DFT results

| Compound | Symmetry | Case | Functional | Remark | Result | measured |
|---|---|---|---|---|---|---|
| Au4Mg2YCa | P4/mmm, tetragonal | - | r2SCAN | - | Fermi-level DOS projected onto Ca 3d orbitals (per eV per Ca atom) 0.60; Fermi-level DOS projected onto Y 4d orbitals (per eV per Y atom) 1.18; Fermi-level DOS projected onto Au 5d orbitals (per eV per Au atom) 0.063 | - |
| ZnKRb2F6 | I4/m, tetragonal | - | r2SCAN | - | Drude plasma energy ħΩ_p 0.92 eV; v_F,rms 0.83 ×10⁵ m/s; ρ·λ 50.7 ×10⁻¹⁶ Ω m²; lowest Drude plasma frequency 0.86 eV; largest principal plasma frequency 1.02 eV; ρ_0λ along the best axis 45.0 ×10⁻¹⁶ Ω m² | - |
| GaW2C | R3m, rhombohedral | - | PBEsol | - | minimum optical phonon frequency ω_min at the Γ point (imaginary modes negative) 98.17 cm^-1 | - |
| Au2PtCoLa6 | P21/c, monoclinic | - | r2SCAN | - | E_form -0.60 eV/atom | - |
| Sc2Cr3Si4 | P41212 | (001) surface, ending in half a plane of Cr over Sc | r2SCAN | - | outward shift δz of outer Cr atoms with respect to mid-slab -0.12 Å | - |
| La2YFe9 | R-3m | - | r2SCAN | - | Drude plasma energy ħΩ_p 3.01 eV; v_F,rms 2.74 ×10⁵ m/s; ρ·λ 17.4 ×10⁻¹⁶ Ω m²; lowest Drude plasma frequency 2.87 eV; largest principal plasma frequency 3.07 eV; ρ_0λ along the best axis 16.4 ×10⁻¹⁶ Ω m² | - |
| (50-1)-oriented CuCo2Fe8 surface | C2/m, monoclinic | - | r2SCAN | - | work function φ 3.92 eV | - |
| Ga4PdBa | Pmma, orthorhombic | - | r2SCAN | - | Re(ε) at 633 nm -1.7; imaginary part of the relative permittivity at 633 nm 22 | - |
| tetragonal Mo2B | I4/mcm | (101) surface, ending in Mo over B | r2SCAN | - | outward shift δz of outer Mo atoms with respect to mid-slab -0.16 Å | - |
| AgSn5Te6 | C2/m | - | r2SCAN+rVV10 | - | E_form -0.25 eV/atom | - |
| C2H12Br4HgN6 | C2/c | - | r2SCAN+rVV10 | - | average electron effective mass 1.00 m0 | - |
| AlHf2Si2 | Immm, orthorhombic | -0.8% (010) biaxial strain | r2SCAN+SOC | - | DOS within ~0.2 eV of E_F 0.372 states/eV per atom; energy relative to the unstrained structure 1.846 meV/atom; average of the two in-plane principal stresses (tension taken as positive) -2.236 GPa | - |
| PdSnS3 | C2/m | - | r2SCAN and r2SCAN+rVV10 | - | ε_inf 7.45; ε_ionic 1.52; refractive index (RI) 2.73; birefringence 0.675; sub-bandgap reflectance 0.215; electronic polarizability volume 19.0 Å³ per formula unit | - |
| rock-salt CaSe | Fm-3m, cubic | Ca_i migration, ion charge: 2, path: the easiest | HSE06 on a learned potential's paths | - | E_m 0.86 eV | - |
| BaSc3B4O12 | R32, rhombohedral | - | r2SCAN | - | V_zz at the Ba nucleus -3.36 ×10²¹ V/m²; asymmetry parameter of the electric field gradient at Ba 0.00; magnitude of e²qQ/h at the Ba site 19.2 MHz; highest zero-field quadrupole resonance frequency of the Ba nuclei 9.59 MHz; V_zz at the Sc nucleus 2.60 ×10²¹ V/m²; asymmetry parameter of the electric field gradient at Sc 0.23 | - |
| MoSi | P213, cubic | - | r2SCAN | - | absorption cross section per particle volume (C_abs/V) for a small sphere immersed in water, 400 to 700 nm 10 μm²/μm³; absorption cross section per particle volume (C_abs/V) for a small sphere immersed in water, 700 to 1350 nm 7.3 μm²/μm³ | - |
| Cr3V | Immm, orthorhombic | - | r2SCAN | - | CIE 1976 lightness 80; a* coordinate in CIELAB color space -1; CIE b* 0.00; C* (CIELAB color) 1 | - |
| Rh5Zr4Mg | P4/mmm, tetragonal | - | r2SCAN | - | imaginary part of the interband dielectric function at 3 eV 13; imaginary part of the interband dielectric function at 5 eV 12 | - |
| Sr2Bi2O7 | Imma | F on O's site, site 8h at 0 0.09 0.27, in equilibrium with the phases into which the crystal would decompose | r2SCAN with HSE06 band edges | further charges may be stable | defect formation energy at the valence band maximum (q = +1) -1.37 eV; defect formation energy at the valence band maximum (q = -1) 2.50 eV | - |
| SnNi2Ti2Sb | I-42d, tetragonal | - | r2SCAN | - | magnitude of e²qQ/h at the Sb site 12.7 MHz; highest zero-field quadrupole resonance frequency of the Sb nuclei 3.82 MHz | - |
| C7H3Br2N | C2/m, monoclinic | - | r2SCAN+rVV10 shifted to the HSE06 gap | - | photon energy at which the direct absorption coefficient reaches 1 μm⁻¹ 4.18 eV; computed absorption onset relative to the band gap 0.05 eV; photon energy at which the direct absorption coefficient reaches 10 μm⁻¹ 4.26 eV; absorption coefficient at 589 nm from direct transitions 0.00 per μm; theoretical maximum power conversion efficiency of a 0.5 μm thick solar cell from direct absorption 0.0 % | - |
| 27R-SiC | - | - | HSE06 | - | computed minimum direct band gap 4.20 eV; bandgap calculated with spin–orbit coupling (SOC) 2.91 eV | SiC (4H, P63mc): band gap 3.26 eV (300 K); SiC (cubic, F-43m): smallest direct gap 6.0 eV (300 K) |
| RuNiBaO6 | C2, monoclinic | - | r2SCAN+U | - | E_form -1.47 eV/atom | - |
| zinc-blende GaAs | F-43m, cubic | hydrogen interstitial (H_i) | HSE06 | - | metastable acceptor ionization energy (-/0) 0.43 eV; metastable E_c − ε(-/0) 0.92 eV | - |
| chalcopyrite AlGaAs2 | - | arsenic-on-aluminum antisite (As_Al), in the growth limit that most favours this defect | r2SCAN with HSE06 band edges | further charges may be stable | defect formation energy at the valence band maximum (q = +2) 0.07 eV; defect formation energy at the valence band maximum (q = +1) 0.54 eV; defect formation energy at the valence band maximum (q = 0) 1.46 eV; defect formation energy at the valence band maximum (q = -1) 3.48 eV; defect formation energy at the valence band maximum (q = -2) 5.49 eV | - |
| Sn2SrBa2O7 | I4/mmm, tetragonal | - | HSE06 | - | computed minimum direct band gap 4.23 eV; bandgap calculated with spin–orbit coupling (SOC) 3.82 eV; computed lowest direct bandgap including spin-orbit interaction 4.16 eV | - |
| cubic perovskite CaCsBr3 | - | - | r2SCAN+rVV10 | - | bulk elastic modulus 24 GPa | - |
| TlSr2YBr8 | P2/m | - | HSE06 | - | computed energy gap 4.34 eV | - |
| RhAcSbO6 | P-31c, trigonal | - | r2SCAN | - | antimony 5s occupation number per atom 0.7; antimony 5p occupation number per atom 1.0; oxygen 2p occupation number per atom 4.8 | - |
| MoSc2BiO8 | Cmmm, orthorhombic | - | r2SCAN | - | molybdenum 4d occupation number per atom 3.3; occupied Mo 4d band centre relative to E_F -5.17 eV; oxygen 2p occupation number per atom 4.9; occupied O 2p band centre relative to E_F -3.30 eV | - |
| Ti3CN2 | Immm, orthorhombic | - | r2SCAN | - | V_zz at the C nucleus 0.26 ×10²¹ V/m²; asymmetry parameter of the electric field gradient at C 0.24; V_zz at the N nucleus -0.29 ×10²¹ V/m²; asymmetry parameter of the electric field gradient at N 0.25; magnitude of e²qQ/h at the N site 0.141 MHz; highest zero-field quadrupole resonance frequency of the N nuclei 0.114 MHz | - |
| RbAlSiO4 | Pna21 | Rb vacancy | DD-RSH-CAM | further charges may be stable | acceptor ionization energy (-/0) 2.45 eV; E_c − ε(-/0) 6.74 eV | - |